## Ge6SeS5 in Cm
r²SCAN+rVV10 results
cell volume V: 520.2 Å³
number of atoms in the cell: 24

## LaMg2Zn2 in C2/m
HSE06 hybrid DFT results
remark: doubtful: it relaxed to a cell whose proportions differ from the given one's by over 8%
unit cell volume (10 atoms): 241.2 Å³

## NaBaMgGaS4 in I-4
r2SCAN meta-GGA results
unit cell volume: 386.2 Å³
number of atoms in the cell: 16

## CsCl-type VRu
r²SCAN+rVV10 results
volume of the unit cell (2 atoms): 26.54 Å³

## Hg3STe2 in P3m1
DFT (PBE) results
unit cell volume: 200.2 Å³
number of formula units Z: 1

## ScAu4Sn in F-43m
r²SCAN+SOC results
cell volume V: 472.7 Å³
number of formula units Z: 4

## AuAgSn4 in P4/mmm
PET-MAD-S 1.6 (machine-learned potential) results
unit cell volume: 153.4 Å³
number of atoms in the cell: 6
volume per atom: 25.56 Å³

## MgLa3N in Pmmm
optB86b-vdW results
cell volume (Z = 1): 136.5 Å³

## Ba3SrSi8 in P-4m2
r2SCAN meta-GGA results
cell volume (12 atoms): 300.4 Å³

## BiFe2SbO6 in Cm
vdW-DF results
cell volume V (Z = 2): 292.3 Å³

## Y3SbAsSe in C2
HSE06 hybrid DFT results
unit cell volume (12 atoms): 311.5 Å³

## InSb3Te6 in R3m
HSE06+D3 results
cell volume (hexagonal axes): 895.8 Å³
number of atoms in the cell: 30

## TaSe2 in R-3m
rev-vdW-DF2 results
cell volume (hexagonal axes, Z = 3): 200.4 Å³

## L21 Ni2ZnGe
OFR2 results
unit cell volume (16 atoms): 186.9 Å³

## Ca12Ag6In in Im-3
r2SCAN meta-GGA results
unit cell volume: 1167 Å³
number of atoms in the cell: 38

## TaMn6Ir6 in I4/mmm
r2SCAN meta-GGA results
unit-cell volume: 366.9 Å³
number of atoms in the cell: 26